Calculated properties

We ran SevenNet-l3i5 (machine-learned potential) on RuCuP (F4̄3m, No. 216) and found that its B0 is 159 GPa.